{"formula": "monoclinic intermetallic NiAg2Au8", "sg": "C2/m", "xc": "DFT-r2SCAN", "total magnetic moment [μB/formula unit]": 0.00}
{"formula": "rock-salt ScSb", "sg": "Fm-3m", "xc": "DFT-r2SCAN", "total magnetic moment [μB/formula unit]": 0.00}